DFT results

[SevenNet-0 (machine-learned potential)] Pt10GaAlP2 [Pmmm]: unit cell volume = 215.8 Å³, number of formula units Z = 1
[DFT (r2SCAN)] Ta2Ni4Zn3 [P-3m1, #164]: unit cell volume (9 atoms) = 116.5 Å³
[CHGNet 0.3.0 (machine-learned potential)] Ti5Nb5Ge6 [Amm2, #38]: conventional cell volume = 544.3 Å³, number of atoms in the cell = 32
[MACE-MPA-0 (machine-learned potential)] MgAg2SnSe4 [I-42m, #121]: volume of the unit cell = 453.8 Å³, number of formula units Z = 2, volume per atom = 28.36 Å³
[AM05] Zr3SnO8 [P-43m, #215]: unit cell volume = 135.0 Å³, number of atoms in the cell = 12
[MACE-MPA-0 (machine-learned potential)] Li2TaNbO6 [C2, #5]: cell volume (20 atoms) = 252.9 Å³, volume per atom = 12.64 Å³
[MACE-MPA-0 (machine-learned potential)] Zn4SeS3 [P-43m, #215]: unit-cell volume = 168.4 Å³, number of atoms in the cell = 8
[SCAN] Sr2SeSO6 [Pm]: cell volume (10 atoms) = 146.3 Å³
[DFT (r2SCAN)] Mg2Fe3Si3N8 [P1, #1]: conventional cell volume = 172.5 Å³, number of formula units Z = 1
[DFT (r2SCAN)] scotlandite (PbSO3): unit cell volume (10 atoms) = 147.4 Å³
[DFT (PBEsol)] Co7Ge3 [C2/m, #12]: conventional cell volume (Z = 2) = 220.3 Å³, volume per atom = 11.01 Å³
[WC] HfNi2P2 [I4/mmm, #139]: volume of the unit cell (10 atoms) = 126.8 Å³
[GFN1-xTB (tight binding)] Al6NP2As3 [P3m1, #156]: cell volume V = 240.0 Å³, number of formula units Z = 1
[r2SCAN+U] Sr6Ni5O15 [R32, #155]: conventional cell volume (hexagonal axes, 78 atoms) = 966.4 Å³, volume per atom = 12.39 Å³
[r2SCAN+rVV10] BP [P63/mmc, #194]: conventional cell volume = 70.07 Å³, number of formula units Z = 2, volume per atom = 17.52 Å³
[DFT (LDA)] fcc Co: cell volume V (4 atoms) = 40.59 Å³